UOS (space group P4/nmm) by LDA+U (remark: other calculations of this phase find no net moment) => magnetic moment 2.00 μB per formula unit
CsBeUS4 (space group P21/m) by r2SCAN+rVV10 => total spin moment per formula unit 0.00 μB